* KNa2AlO3 (space group No. 62): r²SCAN electron effective mass 0.44 m_e
* (21-30) Nb7Ru6B8 surface (space group No. 175), terminated by Nb (out of Nb3B2) over Ru, a half-occupied layer of Nb4B4, B, Ru, Ru, Nb2B2 (out of Nb3B2) and Ru: r²SCAN tensile surface stress averaged over directions 2.2 N/m
* TiPd6Hg (space group No. 123): r²SCAN formation energy -0.45 eV/atom
* Y4BSeS2 (space group No. 74), 62% unlike-species pairs, Imma ordering: N12 (remark: doubtful: it includes the strain energy of another functional's geometry) energy relative to the Cmmm order 92.85 meV/atom